{"formula": "monoclinic Ba3Sn2Bi2", "sg": "C2/m, No. 12", "xc": "r²SCAN+rVV10", "ρλ figure of merit along the worst transport axis [×10⁻¹⁶ Ω m²]": 126}
{"formula": "tetragonal CeOsSi3", "sg": "I4mm, No. 107", "case": "(100) face, 10.4 Å film", "xc": "r2SCAN", "near-Fermi-level density of states (DOS, window half-width ≈ 0.2 eV) [states/eV per atom]": 0.930}